{"formula": "Y4AgGa", "sg": "P4/mmm, No. 123", "xc": "DFT-PBEsol", "softest optical mode frequency at q = 0 (negative if unstable) [cm⁻¹]": 61.18, "phonon-limited basal-plane resistivity at 300 K [μΩ cm]": 103.6, "c-axis ρe-ph at 300 K [μΩ cm]": 380.4, "total EPC strength λ": 1.196, "electron mean free path λ (300 K) [nm]": 1.537}
{"formula": "Fddd RuAl2(101) on C2/m As2Te3(100)", "xc": "r2SCAN+rVV10", "work of separation W_sep [J m⁻²]": 1.39, "smallest cross-interface atomic separation [Å]": 2.42, "dipole-induced potential shift at the interface [eV]": 0.327}
{"formula": "lithium manganese(III,IV) oxide", "sg": "C2/m, No. 12", "xc": "r2SCAN+U", "effective density of states in the valence band at 300 K [per cm³]": 1.8e+20, "ΔE to next VB (same spin) [eV]": 1.62, "splitting between the highest spin-up and highest spin-down valence states [eV]": 0.09}
{"formula": "amorphous C50Si50 (2.86 g/cm3)", "xc": "r2SCAN+rVV10", "remark": "a learned potential made the glass; this method failed its lab check; its conductivities tend to be low", "kAF (T = 600 K) [W m⁻¹ K⁻¹]": 1.81}
{"formula": "SnSe", "sg": "Cmcm", "xc": "r2SCAN+SOC", "valence-band spin-splitting energy [meV]": 0.00, "coefficient α of the SOC-induced valence-band spin splitting [eV Å]": 0.00, "CB spin splitting [meV]": 0.00, "conduction band spin splitting parameter αc [eV Å]": 0.00}
{"formula": "FrK2CoO2", "sg": "I4/mmm, No. 139", "xc": "DFT-r2SCAN", "magnitude of the Co spin magnetic moment with spin-orbit coupling [Bohr magnetons]": 1.68, "magnitude of the O spin magnetic moment with spin-orbit coupling [Bohr magnetons]": 0.16}
{"formula": "La2Pt6Ge", "sg": "C2/m, No. 12", "xc": "DFT-r2SCAN", "reflectivity at 450 nm [%]": 50, "reflectivity at 550 nm [%]": 53, "reflectivity at 633 nm [%]": 58, "reflectivity at 650 nm [%]": 58}
{"formula": "CsRbMg3SiAs4", "sg": "P2", "xc": "DFT-r2SCAN", "calculated lowest direct band-gap energy E_dir [eV]": 1.673}
{"formula": "Mg3In2O6", "sg": "R3m, No. 160", "xc": "G0W0+BSE", "binding energy of the lowest zero-momentum exciton [eV]": 0.420, "refractive index at 589 nm including excitonic effects": 1.868}
{"formula": "tungstia", "sg": "P-421m, No. 113", "xc": "r2SCAN shifted to the HSE06 gap", "refractive index perpendicular to the c axis at 589 nm": 2.44, "refractive index nc at 589 nm": 2.21, "observed": "WO3 (P21/c): refractive index = 2.3"}
{"formula": "Nb3Ni2", "sg": "P63/mmc, No. 194", "xc": "r2SCAN+rVV10", "DOS near EF (about ±0.2 eV) [states/eV per atom]": 1.096}
{"formula": "HfTiN2", "sg": "P63/mmc", "xc": "DFT-r2SCAN", "density [g/cc]": 9.88, "energy above the lowest-energy combination of other phases [meV per atom]": 51, "E_coh [eV atom⁻¹]": 7.03, "DOS at the Fermi level [per eV per atom]": 0.03}
{"formula": "amorphous AlGaO3 on GaAs", "xc": "DFT-r2SCAN", "remark": "a learned potential made the glass; this method failed its lab check", "ρ (insulator) [g/cc]": 3.887, "electronic dielectric constant of the gate insulator": 2.937}
{"formula": "C16H14N2O4S", "sg": "P-1, No. 2", "xc": "r2SCAN+rVV10 shifted to the HSE06 gap", "RI at 589 nm (vibration direction 4° from a)": 1.55, "refractive index at 589 nm approximately along c*": 1.94, "index of refraction at 589 nm for light polarized almost perpendicular to the ac-plane": 1.97}
{"formula": "cubic BaNbO3(110)/monoclinic AlWO4(20-1)", "xc": "r2SCAN+rVV10", "smallest cross-interface atomic separation [Å]": 1.94, "dipole-induced potential shift at the interface [eV]": -2.69}
{"formula": "rhombohedral aluminum fluoride (10-14)/cubic FeCo(110)", "xc": "r2SCAN+rVV10", "remark": "an idealized interface; this method failed its lab check", "frozen-ion A/C of the interface [m²/F]": -1.0, "clamped-ion EOT penalty [Å]": -0.3}
{"formula": "orthorhombic hafnium pentatelluride (010)/triclinic Bi4O7(010)", "xc": "r2SCAN+rVV10", "remark": "this method failed a lab check: work of separation", "work of separation W_sep [J m⁻²]": 0.243}
{"formula": "MgNi2Al", "sg": "P4/mmm, No. 123", "xc": "HISS", "elastic stiffness constant C13 [GPa]": 107.8, "elastic stiffness constant C33 [GPa]": 143.4, "elastic stiffness constant C44 [GPa]": 93.63, "Poisson's ratio from the Hill-averaged bulk and shear moduli": 0.302, "longitudinal wave velocity of the polycrystalline aggregate [km/s]": 5.996, "transverse elastic wave velocity in the polycrystal [km/s]": 3.192}
{"formula": "SrZrPt2", "sg": "P4/mmm", "xc": "DFT-r2SCAN", "volume-specific absorption cross-section σ_abs/V of a small sphere in H₂O (400–700 nm) [μm²/μm³]": 21, "volume-specific absorption cross-section σ_abs/V of a small sphere in H₂O (700–1350 nm) [μm²/μm³]": 5.9}
{"formula": "RaI4", "sg": "P-1, No. 2", "xc": "DFT-PBEsol", "remark": "without LO-TO splitting", "top zone-centre optical mode [cm⁻¹]": 165}
{"formula": "CaNiAs", "sg": "P63/mmc, No. 194", "xc": "DFT-r2SCAN", "density of electronic states at εF [per eV per atom]": 0.63}
{"formula": "In2ThSnTe4", "sg": "P2/m, No. 10", "case": "119Sn Mössbauer effect", "xc": "r2SCAN+rVV10", "isomeric shift of Sn referred to CaSnO3 or SnO2 [mm/s]": 3.64, "Mössbauer quadrupole splitting of tin [mm/s]": -0.36, "Vzz at the Sn nucleus [×10²¹ V/m²]": 4.36, "Sn-site field-gradient asymmetry parameter": 0.17}
{"formula": "La2Ag4Zn3Al", "sg": "P-4m2, No. 115", "xc": "DFT-r2SCAN", "average Bader charge of La [e]": 1.56, "average Bader charge of Ag [e]": -0.93, "average Bader charge of Zn [e]": -0.10, "average Bader charge of Al [e]": 0.91}
{"formula": "Rb2FeBr5", "sg": "I4mm, No. 107", "xc": "DFT-r2SCAN", "remark": "not the ground state", "enthalpy of formation [eV atom⁻¹]": -1.49}